Calculated properties

compound & space group & case & method & result \\
\hline
orthorhombic RbSrPO4 & Pnma, No. 62 & valence-band holes & r²SCAN with spin–orbit coupling & Seebeck coefficient at 600 K (doping 1e+18 per cm³) 793 μV/K; Seebeck coefficient at 600 K (doping 1e+19 per cm³) 595 μV/K; Seebeck coefficient at 600 K (doping 1e+20 per cm³) 398 μV/K; Seebeck coefficient at 600 K (doping 1e+21 per cm³) 210 μV/K \\
AgInW2O8 & P2/c & - & r2SCAN & field gradient Vzz (Ag) -3.78 ×10²¹ V/m²; field gradient's asymmetry (Ag) 0.05; field gradient Vzz (In) 5.19 ×10²¹ V/m²; field gradient's asymmetry (In) 0.96; quadrupole coupling size (In) 96.9 MHz; highest NQR line (In) 14.9 MHz \\
rhombohedral CaCN2 & R-3m, No. 166 & - & GW (G0W0@r²SCAN) & calculated least direct gap 6.61 eV; quasiparticle weight at valence top 0.80; quasiparticle weight at conduction bottom 0.86 \\
monoclinic ZnC4H4Se4 & C2, No. 5 & - & r2SCAN & volume 18.8 Å³/atom \\